Computed values

Task: estimate the r²SCAN+U+rVV10 result for VTl2KCl6 (space group R-3, #148).
Answer: main component V_zz of the EFG tensor at K 1.61 ×10²¹ V/m², electric field gradient asymmetry η at the potassium nucleus 0.00, absolute value of the nuclear quadrupole coupling constant of potassium 2.35 MHz, highest ν_NQR(K) 1.18 MHz, main component V_zz of the EFG tensor at Tl 2.60 ×10²¹ V/m² and electric field gradient asymmetry η at the thallium nucleus 0.00

Task: estimate the r2SCAN result for NiSrGe (space group Pnma, #62).
Answer: Sr 4d PDOS at E_F (states/eV/Sr atom) 0.32, Ni 3d PDOS at E_F (states/eV/Ni atom) 0.62, Ge 4s PDOS at E_F (states/eV/Ge atom) 0.027 and Ge 4p PDOS at E_F (states/eV/Ge atom) 0.54